α-SrCN2, Y replacing Sr (Y_Sr), in the growth that favours it most / r2SCAN with HSE06 band edges (remark: further charges may be stable) / formation energy in the +1 charge state with the Fermi level at the valence band maximum -2.19 eV / formation energy in the -1 charge state with the Fermi level at the valence band maximum 6.22 eV
rock salt YN (Fm-3m), Ca replacing Y (Ca_Y), in the growth that favours it most / r2SCAN with HSE06 band edges / formation energy in the 0 charge state with the Fermi level at the valence band maximum 1.16 eV / formation energy in the -1 charge state with the Fermi level at the valence band maximum 1.16 eV
AgCu3O2 (R-3m), Cl replacing O (Cl_O), in the growth that favours it most / r2SCAN with HSE06 band edges (remark: further charges may be stable) / formation energy in the +1 charge state with the Fermi level at the valence band maximum 0.68 eV / formation energy in the 0 charge state with the Fermi level at the valence band maximum 1.75 eV
Ba3Sc4O9 (R-3m), Cl replacing O (Cl_O), site 18h at 0.16 0.84 0.78, in the growth that favours it most / r2SCAN with HSE06 band edges (remark: further charges may be stable) / formation energy in the 0 charge state with the Fermi level at the valence band maximum 2.97 eV
SrZrF6 (Cmme), Al replacing Zr (Al_Zr), in the growth that favours it most / r2SCAN with HSE06 band edges (remark: further charges may be stable) / formation energy in the 0 charge state with the Fermi level at the valence band maximum 2.74 eV / formation energy in the -1 charge state with the Fermi level at the valence band maximum 4.79 eV
ordered AlSb0.5As0.5 (P-4m2), Mn replacing Al (Mn_Al), in the growth that favours it most / r2SCAN+rVV10 with HSE06 band edges / formation energy in the +2 charge state with the Fermi level at the valence band maximum 1.70 eV / formation energy in the -1 charge state with the Fermi level at the valence band maximum 1.44 eV
Sr3Ga3SbSi2O14 (P321), Ga vacancy, in the growth that favours it most / r2SCAN with HSE06 band edges / formation energy in the +3 charge state with the Fermi level at the valence band maximum 1.55 eV / formation energy in the +2 charge state with the Fermi level at the valence band maximum 2.36 eV / formation energy in the +1 charge state with the Fermi level at the valence band maximum 3.85 eV / formation energy in the 0 charge state with the Fermi level at the valence band maximum 6.46 eV / formation energy in the -1 charge state with the Fermi level at the valence band maximum 8.56 eV / formation energy in the -2 charge state with the Fermi level at the valence band maximum 10.36 eV
BaPbF6 (R-3), Al replacing Pb (Al_Pb), in the growth that favours it most / r2SCAN with HSE06 band edges (remark: further charges may be stable) / formation energy in the -1 charge state with the Fermi level at the valence band maximum 3.88 eV
ordered Mg0.75Zn0.25O (P-43m), Li replacing Zn (Li_Zn), in the growth that favours it most / r2SCAN with HSE06 band edges (remark: further charges may be stable) / formation energy in the +1 charge state with the Fermi level at the valence band maximum 2.52 eV / formation energy in the 0 charge state with the Fermi level at the valence band maximum 1.56 eV / formation energy in the -1 charge state with the Fermi level at the valence band maximum 3.36 eV
Sr2RhSbO6 (P21/c), Sb vacancy, in the growth that favours it most / r2SCAN with HSE06 band edges / formation energy in the -5 charge state with the Fermi level at the valence band maximum 11.46 eV
chalcopyrite AgAlS2 (I-42d), F on S's site, in the growth that favours it most / r2SCAN with HSE06 band edges / formation energy in the +1 charge state with the Fermi level at the valence band maximum -0.03 eV / formation energy in the 0 charge state with the Fermi level at the valence band maximum 2.66 eV / formation energy in the -1 charge state with the Fermi level at the valence band maximum 4.49 eV
MgGa2O4 (P4122), N on O's site, site 8d at 0.26 0.49 0.99, in the growth that favours it most / r2SCAN with HSE06 band edges / formation energy in the +1 charge state with the Fermi level at the valence band maximum 1.25 eV / formation energy in the 0 charge state with the Fermi level at the valence band maximum 2.54 eV / formation energy in the -1 charge state with the Fermi level at the valence band maximum 5.11 eV
In2SnO5 (Cmcm), F replacing O (F_O), site 8f at 0 0.05 0.12, in the growth that favours it most / r2SCAN with HSE06 band edges / formation energy in the +1 charge state with the Fermi level at the valence band maximum -2.81 eV / formation energy in the 0 charge state with the Fermi level at the valence band maximum 0.08 eV
MgScGaO4 (Imma), O vacancy, site 8h at 0 0.01 0.25, in the growth that favours it most / r2SCAN with HSE06 band edges (remark: further charges may be stable) / formation energy in the +2 charge state with the Fermi level at the valence band maximum -3.83 eV / formation energy in the +1 charge state with the Fermi level at the valence band maximum -0.94 eV / formation energy in the 0 charge state with the Fermi level at the valence band maximum 2.01 eV
CaGe2O5 (Pbam), H interstitial (H_i), in the growth that favours it most / r2SCAN with HSE06 band edges / formation energy in the +1 charge state with the Fermi level at the valence band maximum -1.95 eV / formation energy in the -1 charge state with the Fermi level at the valence band maximum 6.07 eV
PbTi2O6 (C2/m), O self-interstitial (O_i), in equilibrium with the phases into which the crystal would decompose / r2SCAN with HSE06 band edges / formation energy in the +4 charge state with the Fermi level at the valence band maximum -2.89 eV / formation energy in the +3 charge state with the Fermi level at the valence band maximum -2.49 eV / formation energy in the +2 charge state with the Fermi level at the valence band maximum -1.32 eV / formation energy in the +1 charge state with the Fermi level at the valence band maximum -0.08 eV / formation energy in the 0 charge state with the Fermi level at the valence band maximum 1.76 eV / formation energy in the -1 charge state with the Fermi level at the valence band maximum 4.21 eV
TeSe5 (C2), Br replacing Se (Br_Se), site 4c at 0.11 0.61 0.34, in the growth that favours it most / r2SCAN+rVV10 with HSE06 band edges / formation energy in the +1 charge state with the Fermi level at the valence band maximum 0.94 eV / formation energy in the 0 charge state with the Fermi level at the valence band maximum 1.66 eV / formation energy in the -1 charge state with the Fermi level at the valence band maximum 2.50 eV
ordered In0.5Ga0.5N (I-42d), H interstitial (H_i), in the growth that favours it most / r2SCAN with HSE06 band edges / formation energy in the +1 charge state with the Fermi level at the valence band maximum -0.13 eV / formation energy in the 0 charge state with the Fermi level at the valence band maximum 1.35 eV
Na4Pt3TiO8 (C2/m), missing Na atom (v_Na), site 4f at 0.25 0.25 0.5, in the growth that favours it most / r2SCAN with HSE06 band edges (remark: further charges may be stable) / formation energy in the 0 charge state with the Fermi level at the valence band maximum 0.94 eV / formation energy in the -1 charge state with the Fermi level at the valence band maximum 1.49 eV
LaY3O6 (C2), Y-on-La antisite (Y_La), site 2a at 0 0 0, in the growth that favours it most / r2SCAN with HSE06 band edges (remark: further charges may be stable; Its formation energy is below zero at every Fermi level, so either the crystal takes up this defect in bulk, or a competing phase that would limit it isn't listed) / formation energy in the 0 charge state with the Fermi level at the valence band maximum -0.14 eV
SrSnO3 (Imma), Cl replacing O (Cl_O), site 8g at 0.25 0.04 0.25, in the growth that favours it most / r2SCAN with HSE06 band edges (remark: further charges may be stable; The perfect crystal gains by a distortion that a defect or a carrier set off in another calculation, so it is probably unstable at 0 K, and these numbers are for the undistorted form) / formation energy in the 0 charge state with the Fermi level at the valence band maximum 3.32 eV
tetragonal PdS, Nd on Pd's site, site 4j at 0.47 0.26 0, in the growth that favours it most / r2SCAN with HSE06 band edges (remark: further charges may be stable) / formation energy in the +1 charge state with the Fermi level at the valence band maximum 0.40 eV / formation energy in the 0 charge state with the Fermi level at the valence band maximum 1.24 eV
LaMg2NbN4 (Pmn21), missing Nb atom (v_Nb), in the growth that favours it most / r2SCAN with HSE06 band edges (remark: further charges may be stable) / formation energy in the +2 charge state with the Fermi level at the valence band maximum 3.07 eV / formation energy in the +1 charge state with the Fermi level at the valence band maximum 3.90 eV / formation energy in the 0 charge state with the Fermi level at the valence band maximum 6.17 eV / formation energy in the -1 charge state with the Fermi level at the valence band maximum 8.35 eV / formation energy in the -2 charge state with the Fermi level at the valence band maximum 11.34 eV
Ge4Te3Se (R3m), terbium dopant on a germanium site, 9b site (0.16, 0.84, 0.33), under growth conditions most favorable to the defect / r2SCAN+rVV10 with HSE06 band edges / formation energy in the +1 charge state with the Fermi level at the valence band maximum 0.55 eV / formation energy in the 0 charge state with the Fermi level at the valence band maximum 1.03 eV / formation energy in the -1 charge state with the Fermi level at the valence band maximum 1.78 eV